{"formula": "BeIr₂Si", "sg": "#225", "xc": "DFT (r2SCAN)", "total magnetic moment [μB per formula unit]": 0.00}